First-principles data

SiCl3 (R-3), at 1.5 GPa / HSE06+BSE / median of the energy distribution of optical transitions 9.241 eV
trigonal Ba3LaHf2O9 (P-3m1) / r2SCAN / worst-axis ρ_0λ 56.3 ×10⁻¹⁶ Ω m² / degree of spin polarization of the current -100 %